First-principles data

Calculations on Ti3Bi (#63) with r²SCAN yield a DOS(E_F) of 0.68 per eV per atom.
With r²SCAN+rVV10, we obtain for SnSiF (#13) a volume per atom of 19.6 Å3/atom.